Simulation summary

According to r2SCAN+rVV10 with HSE06 band edges, Fm-3m Li2S(111) on P63mc CdS(10-10) has a valence band offset Ev(film) − Ev(substrate) of -0.444 eV and a conduction band offset Ec(film) − Ec(substrate) of 1.69 eV.
At the r2SCAN+rVV10 with HSE06 band edges level, P42/mnm SnO2(110) on Cmcm BaZnOS(110) shows a valence band offset Ev(film) − Ev(substrate) of -2.49 eV and a conduction band offset Ec(film) − Ec(substrate) of -3.02 eV.